Computed values

PbAsO2I (Cmcm); rSCAN; unit-cell volume (Z = 4) 416.1 Å³
Ca5N2Se2 (C2/m); vdW-DF3-opt2; unit cell volume (Z = 2) 386.9 Å³; volume per atom 21.49 Å³
La23RuO48 (Pm); PBE0; unit cell volume 1108 Å³; number of formula units Z 1
In2Sc (I41/amd); DFT (r2SCAN); cell volume (24 atoms) 542.9 Å³
OsTi5BaNaO14 (R3m); r2SCAN+U; unit-cell volume (hexagonal axes, 66 atoms) 745.1 Å³
Ba4Sb2O (I4mm); rev-vdW-DF2; volume of the conventional unit cell (Z = 2) 502.2 Å³; volume per atom 35.87 Å³
NiPS3 (C2/m); rev-vdW-DF2; conventional cell volume 362.3 Å³; number of atoms in the cell 20
Sr (Im-3m); DFT (LDA); unit cell volume 92.63 Å³; number of atoms in the cell 2
Pb2SnTiO6 (R3m); DFT (r2SCAN); volume of the unit cell (hexagonal axes, Z = 3) 391.8 Å³; volume per atom 13.06 Å³
Al6YSr (Pmm2); DFT (r2SCAN); unit cell volume (8 atoms) 171.2 Å³
Zr6BSe3 (P6322); DFT-PBE; cell volume V 407.8 Å³; number of formula units Z 2; volume per atom 20.39 Å³
Al2Cu3 (R-3m); DFT (r2SCAN); conventional cell volume (hexagonal axes) 196.4 Å³; number of atoms in the cell 15
Ca4As2HI (R-3m); DFT (r2SCAN); volume of the conventional unit cell (hexagonal axes, Z = 3) 639.8 Å³
ZnAg2SiSSe3 (Cm); DFT (r2SCAN); unit cell volume (16 atoms) 371.6 Å³; volume per atom 23.22 Å³
In5ZnTi6 (Cmmm); DFT (r2SCAN); unit cell volume (Z = 2) 446.6 Å³
Th2CsTe6 (Amm2); r2SCAN+rVV10; unit cell volume 686.7 Å³; number of formula units Z 2; volume per atom 38.15 Å³
rhombohedral GeSe; rev-vdW-DF2; conventional cell volume (hexagonal axes, 6 atoms) 138.3 Å³
CdCs3I5 (Pnma); r2SCAN+rVV10; unit-cell volume 1720 Å³; number of formula units Z 4; volume per atom 47.78 Å³
MnO (C2/c); DFT (r2SCAN); conventional cell volume 297.6 Å³; number of formula units Z 12
AgMgF5 (P-1); DFT (r2SCAN); volume of the unit cell (7 atoms) 93.31 Å³; volume per atom 13.33 Å³
HgGdCsSe3 (Cmcm); DFT-PBE; conventional cell volume (Z = 4) 798.7 Å³
TiMnGa2 (Cmmm); DFT-PBEsol; unit cell volume 224.7 Å³; number of atoms in the cell 16
LaMg4Ba (F-43m); DFT (r2SCAN); unit cell volume (Z = 4) 742.5 Å³; volume per atom 30.94 Å³
SnSi2 (P-3m1); PET-MAD-S 1.6 (machine-learned potential); conventional cell volume 148.8 Å³; number of formula units Z 2
Ir2AsO6 (C2/m); r2SCAN+rVV10; cell volume V (18 atoms) 179.8 Å³
FeRuBi2O6 (R3); MACE-MPA-0 (machine-learned potential); volume of the conventional unit cell (hexagonal axes) 389.9 Å³; number of atoms in the cell 30
Sn2Hf4SiGeO16 (P-4m2); PET-OMat-S (machine-learned potential); volume of the conventional unit cell 296.6 Å³; number of formula units Z 1
IrLa3O7 (Cmcm); DFT (r2SCAN); unit cell volume (Z = 4) 638.0 Å³; volume per atom 14.50 Å³
WMo3 (R-3m); DFT-PBE; unit cell volume (hexagonal axes) 190.8 Å³; number of formula units Z 3; volume per atom 15.90 Å³
ordered Cd0.5Zn0.5S (P63mc); WC; cell volume 175.0 Å³; number of atoms in the cell 8
VK2AsO5 (Pm); DFT (r2SCAN); volume of the unit cell 634.7 Å³; number of atoms in the cell 36; volume per atom 17.63 Å³
CsCl-type AlPd; hybrid DFT (HSE06); conventional cell volume 28.46 Å³; number of atoms in the cell 2